Simulation summary

1. BaLiRbCl4 (No. 11): r²SCAN+rVV10 formation energy -2.53 eV/atom
2. SnTiSe (No. 129): r2SCAN formation energy -0.57 eV/atom
3. CrHf4N4 (No. 87): BEEF-vdW formation energy -1.31 eV/atom
4. Sc2GeS (No. 156): LAK (remark: doubtful: it includes the strain energy of another functional's geometry) formation energy -1.29 eV/atom